Computed values

Formula	Symmetry	observed	Theory	Remark	Result
BaHf2F11	Ibam	-	r²SCAN	has imaginary modes; may be too low, without LO-TO splitting	frequency of the highest phonon mode 603 cm⁻¹
monoclinic Ga2S3	Cc	Ga2S3 (γ, F-43m): zone-centre LO phonon 10.8 THz, or 360 cm⁻¹ (298 K, infrared reflectivity)	r²SCAN	-	frequency of the highest phonon mode 429 cm⁻¹; zone-center wavenumber νLO of the highest longitudinal mode 429 cm⁻¹; phonon band centre 230 cm⁻¹; Debye temp. (from avg. phonon frequency) 441 K; largest gap in the phonon spectrum 52 cm⁻¹; ZPVE 42.7 meV/atom
Na3Eu(CO3)3	Ama2	-	r²SCAN	-	frequency of the highest phonon mode 1582 cm⁻¹; zone-center wavenumber νLO of the highest longitudinal mode 1582 cm⁻¹; phonon band centre 506 cm⁻¹; Debye temp. (from avg. phonon frequency) 972 K; largest gap in the phonon spectrum 328 cm⁻¹; ZPVE 94.2 meV/atom
caesium zirconium chloride	Fm-3m, #225	-	r²SCAN+rVV10	-	frequency of the highest phonon mode 344 cm⁻¹; zone-center wavenumber νLO of the highest longitudinal mode 343 cm⁻¹; phonon band centre 139 cm⁻¹; Debye temp. (from avg. phonon frequency) 267 K; largest gap in the phonon spectrum 91 cm⁻¹; ZPVE 25.9 meV/atom
KH2C10O8S4	P-1, #2	-	r²SCAN	-	frequency of the highest phonon mode 1786 cm⁻¹; phonon band centre 663 cm⁻¹; Debye temp. (from avg. phonon frequency) 1272 K; largest gap in the phonon spectrum 114 cm⁻¹; ZPVE 123.4 meV/atom; constant-volume specific heat capacity at 298 K 0.820 kJ/(kg K)
BaFe4O7 (barium iron oxide)	P6_3/m, #176	-	r²SCAN+U	-	frequency of the highest phonon mode 808 cm⁻¹; phonon band centre 338 cm⁻¹; Debye temp. (from avg. phonon frequency) 649 K; largest gap in the phonon spectrum 80 cm⁻¹; ZPVE 62.9 meV/atom; constant-volume specific heat capacity at 298 K 0.496 kJ/(kg K)
Al2CTe	I-42d, #122	-	r²SCAN	-	frequency of the highest phonon mode 775 cm⁻¹; zone-center wavenumber νLO of the highest longitudinal mode 775 cm⁻¹; phonon band centre 331 cm⁻¹; Debye temp. (from avg. phonon frequency) 635 K; largest gap in the phonon spectrum 113 cm⁻¹; ZPVE 61.5 meV/atom
Ba2ZnIrO6 (barium zinc iridium oxide)	Fm-3m, #225	-	r²SCAN	-	frequency of the highest phonon mode 732 cm⁻¹; phonon band centre 287 cm⁻¹; Debye temp. (from avg. phonon frequency) 551 K; largest gap in the phonon spectrum 69 cm⁻¹; ZPVE 53.4 meV/atom; constant-volume specific heat capacity at 298 K 0.329 kJ/(kg K)
Ca2HfSnO6 (calcium hafnium tin oxide)	P2_1/c, #14	-	r²SCAN	-	frequency of the highest phonon mode 766 cm⁻¹; phonon band centre 332 cm⁻¹; Debye temp. (from avg. phonon frequency) 636 K; largest gap in the phonon spectrum 92 cm⁻¹; ZPVE 61.7 meV/atom; constant-volume specific heat capacity at 298 K 0.417 kJ/(kg K)
LiCoC4O4	P-43m, #215	-	r²SCAN	-	frequency of the highest phonon mode 2064 cm⁻¹; phonon band centre 537 cm⁻¹; Debye temp. (from avg. phonon frequency) 1031 K; largest gap in the phonon spectrum 1257 cm⁻¹; ZPVE 99.9 meV/atom; constant-volume specific heat capacity at 298 K 0.952 kJ/(kg K)
Sr2Ti4O9F2	C2/m, #12	-	r²SCAN	-	frequency of the highest phonon mode 947 cm⁻¹; zone-center wavenumber νLO of the highest longitudinal mode 947 cm⁻¹; phonon band centre 346 cm⁻¹; Debye temp. (from avg. phonon frequency) 664 K; largest gap in the phonon spectrum 0 cm⁻¹; ZPVE 64.4 meV/atom
LiNdTi2O6	Pmc21	-	r²SCAN	-	frequency of the highest phonon mode 874 cm⁻¹; zone-center wavenumber νLO of the highest longitudinal mode 872 cm⁻¹; phonon band centre 365 cm⁻¹; Debye temp. (from avg. phonon frequency) 699 K; largest gap in the phonon spectrum 0 cm⁻¹; ZPVE 67.8 meV/atom
SrGa4O7 (strontium gallium oxide)	Pmn2_1, #31	-	r²SCAN	-	frequency of the highest phonon mode 792 cm⁻¹; zone-center wavenumber νLO of the highest longitudinal mode 792 cm⁻¹; phonon band centre 361 cm⁻¹; Debye temp. (from avg. phonon frequency) 693 K; largest gap in the phonon spectrum 96 cm⁻¹; ZPVE 67.2 meV/atom
BaLaTe4 (barium lanthanum telluride)	C2/m, #12	-	r²SCAN+rVV10	-	frequency of the highest phonon mode 182 cm⁻¹; phonon band centre 88 cm⁻¹; Debye temp. (from avg. phonon frequency) 168 K; largest gap in the phonon spectrum 32 cm⁻¹; ZPVE 16.3 meV/atom; constant-volume specific heat capacity at 298 K 0.187 kJ/(kg K)
copper indium selenide	P-4m2, #115	-	r²SCAN+rVV10	may be too low, without LO-TO splitting	frequency of the highest phonon mode 236 cm⁻¹
UMoO5 (uranium molybdenum oxide)	Pcca, #54	-	r²SCAN+U	-	frequency of the highest phonon mode 1024 cm⁻¹; zone-center wavenumber νLO of the highest longitudinal mode 987 cm⁻¹; phonon band centre 342 cm⁻¹; Debye temp. (from avg. phonon frequency) 657 K; largest gap in the phonon spectrum 93 cm⁻¹; ZPVE 63.7 meV/atom
VN	I41md	-	r²SCAN	may be too low, without LO-TO splitting	frequency of the highest phonon mode 687 cm⁻¹
LaCuMnSe3 (lanthanum copper manganese selenide)	P2_1/m, #11	-	r²SCAN	-	frequency of the highest phonon mode 208 cm⁻¹; zone-center wavenumber νLO of the highest longitudinal mode 202 cm⁻¹; phonon band centre 123 cm⁻¹; Debye temp. (from avg. phonon frequency) 237 K; largest gap in the phonon spectrum 0 cm⁻¹; ZPVE 23.0 meV/atom
Am2Ge2O7	Fd-3m, #227	-	r²SCAN	-	frequency of the highest phonon mode 709 cm⁻¹; phonon band centre 348 cm⁻¹; Debye temp. (from avg. phonon frequency) 667 K; largest gap in the phonon spectrum 0 cm⁻¹; ZPVE 64.6 meV/atom; constant-volume specific heat capacity at 298 K 0.286 kJ/(kg K)
Ba2P2O7	Pnma	-	r²SCAN	-	frequency of the highest phonon mode 1173 cm⁻¹; zone-center wavenumber νLO of the highest longitudinal mode 1173 cm⁻¹; phonon band centre 445 cm⁻¹; Debye temp. (from avg. phonon frequency) 855 K; largest gap in the phonon spectrum 189 cm⁻¹; ZPVE 82.8 meV/atom
Ba2SrRuO6	I4/m	-	r²SCAN	may be too low, without LO-TO splitting	frequency of the highest phonon mode 737 cm⁻¹
La3AgGeTe7	P6_3, #173	-	r²SCAN+rVV10	-	frequency of the highest phonon mode 246 cm⁻¹; zone-center wavenumber νLO of the highest longitudinal mode 246 cm⁻¹; phonon band centre 105 cm⁻¹; Debye temp. (from avg. phonon frequency) 202 K; largest gap in the phonon spectrum 50 cm⁻¹; ZPVE 19.5 meV/atom
ordered In0.5Al0.5As	R3m, #160	-	r²SCAN+rVV10	-	frequency of the highest phonon mode 378 cm⁻¹; zone-center wavenumber νLO of the highest longitudinal mode 378 cm⁻¹; phonon band centre 191 cm⁻¹; Debye temp. (from avg. phonon frequency) 367 K; largest gap in the phonon spectrum 57 cm⁻¹; ZPVE 35.5 meV/atom
Cd4TeSeS2	I-42m, #121	-	r²SCAN+rVV10	-	frequency of the highest phonon mode 282 cm⁻¹; zone-center wavenumber νLO of the highest longitudinal mode 278 cm⁻¹; phonon band centre 142 cm⁻¹; Debye temp. (from avg. phonon frequency) 272 K; largest gap in the phonon spectrum 43 cm⁻¹; ZPVE 26.3 meV/atom